r2SCAN+rVV10 run on AmLiFr2Br6 [#225] finished: americium site moment = 5.83 μ_B
r2SCAN run on Ga2Hf2Sc [#127] finished: scandium site moment = 0.27 μ_B, hafnium site moment = 0.15 μ_B
r2SCAN+U run on VAl2O5 [#63] finished: vanadium site moment = 0.79 μ_B
r2SCAN+rVV10 run on NiTe2Se2 [#12] finished: nickel site moment = 0.25 μ_B
r2SCAN run on Fr4NaCd3F12 [Im-3m] finished: cadmium site moment = 0.07 μ_B
r2SCAN run on Ga3MnY3 [#12] finished: manganese site moment = 3.76 μ_B
r2SCAN run on CeFe2Si2 [I4/mmm] finished: cerium site moment = 0.69 μ_B, iron site moment = 2.70 μ_B, silicon site moment = -0.06 μ_B
r2SCAN+rVV10 run on SnAgSiSe4 [#82] finished: tin site moment = 0.08 μ_B, selenium site moment = 0.06 μ_B
r2SCAN run on PuCrBaN4 [#2] finished: chromium site moment = 0.12 μ_B, plutonium site moment = 3.64 μ_B
r2SCAN run on VNi14Ge [P4/mmm] finished: vanadium site moment = -0.71 μ_B
r2SCAN run on FeNi9Ge2 [P4/mmm] finished: iron site moment = 3.24 μ_B
r2SCAN run on RhNi5Ti6 [#12] finished: rhodium site moment = -0.07 μ_B
r2SCAN run on CaEu2Al2Ge4 [C2/m] finished: europium site moment = 6.80 μ_B
r2SCAN run on Ta2AmO7 [#12] finished: americium site moment = 4.85 μ_B
r2SCAN+U run on NH4NiGa2(PO4)3·2H2O [#15] finished: nickel site moment = 1.73 μ_B
r2SCAN+rVV10 run on V3Te4Se2 [#12] finished: selenium site moment = -0.13 μ_B
r2SCAN run on PtCo3 [#12] finished: platinum site moment = 0.36 μ_B
r2SCAN+rVV10 run on V(SO4)2Cl [C2/m] finished: vanadium site moment = 0.85 μ_B, chlorine site moment = 0.82 μ_B
r2SCAN run on full-Heusler VRu2Ge finished: ruthenium site moment = -0.08 μ_B, vanadium site moment = 1.04 μ_B
r2SCAN run on Zn4VNb [#216] finished: niobium site moment = -0.65 μ_B, vanadium site moment = 1.53 μ_B
r2SCAN run on RuNi2V [#119] finished: vanadium site moment = -0.36 μ_B, ruthenium site moment = 0.39 μ_B
r2SCAN+rVV10 run on C18H10Cl8CuF4N2S2 [#2] finished: nitrogen site moment = 0.06 μ_B, copper site moment = 0.58 μ_B
r2SCAN run on NpP4S12 [#88] finished: neptunium site moment = 2.97 μ_B
r2SCAN run on Ga3FeMg2 [#63] finished: magnesium site moment = -0.04 μ_B, iron site moment = 2.44 μ_B
r2SCAN+U run on MoFr2F6 [#139] finished: molybdenum site moment = 1.09 μ_B
r2SCAN run on Rh2PdZnO6 [#65] finished: palladium site moment = 0.06 μ_B, rhodium site moment = 0.38 μ_B
r2SCAN run on BaSr2Ca4 [P3m1] finished: barium site moment = -0.07 μ_B
r2SCAN run on Mn2Zr3Mg [#123] finished: manganese site moment = 3.77 μ_B
r2SCAN+rVV10 run on C11H10ClCuN3O2 [#2] finished: copper site moment = 0.65 μ_B
r2SCAN run on LaBaSi [#62] finished: barium site moment = 0.14 μ_B, lanthanum site moment = 0.17 μ_B
r2SCAN run on Co3W [#139] finished: tungsten site moment = -0.18 μ_B
r2SCAN run on PuMnAg2O6 [#148] finished: silver site moment = -0.05 μ_B, manganese site moment = 2.55 μ_B, plutonium site moment = 2.37 μ_B, oxygen site moment = -0.11 μ_B